Simulation summary

Y6TeS12 in R-3
functional: r2SCAN meta-GGA
volume of the conventional unit cell (hexagonal axes, 57 atoms): 1362 Å³

Bi2Ga7P2Sb3 in R3m, #160
functional: r2SCAN meta-GGA
conventional cell volume (hexagonal axes): 1140 Å³
number of atoms in the cell: 42

ordered Cd0.6Hg0.4Se in R3m, #160
functional: PBEsol+D3
volume of the unit cell (hexagonal axes): 835.9 Å³
number of atoms in the cell: 30
volume per atom: 27.86 Å³

P2PtRb2 in Cmcm, #63
functional: r2SCAN meta-GGA
unit-cell volume (Z = 4): 580.6 Å³

Al3InN3Sb in Pm, #6
functional: r2SCAN meta-GGA
unit cell volume (8 atoms): 129.0 Å³

KNa2P in Pmmn, #59
functional: r2SCAN+rVV10
unit-cell volume: 219.5 Å³
number of formula units Z: 2
volume per atom: 27.44 Å³

orthorhombic ClNaO4
functional: DFT (PBE)
cell volume V: 347.5 Å³
number of atoms in the cell: 24

Cl6SnZn2 in C2/c, #15
functional: r2SCAN+rVV10
cell volume (Z = 4): 950.8 Å³

HNSr2 in R-3m, #166
functional: r2SCAN+rVV10
unit cell volume (hexagonal axes, 12 atoms): 233.9 Å³

GdMnFeSi2 in I-4m2
functional: DFT (PBEsol)
conventional cell volume (10 atoms): 150.0 Å³

SrCa3O4 in Pm-3m
functional: DFT (PBEsol)
volume of the unit cell: 116.3 Å³
number of formula units Z: 1

9R-SZn
functional: MACE-MPA-0 (machine-learned potential)
cell volume (hexagonal axes, 18 atoms): 364.4 Å³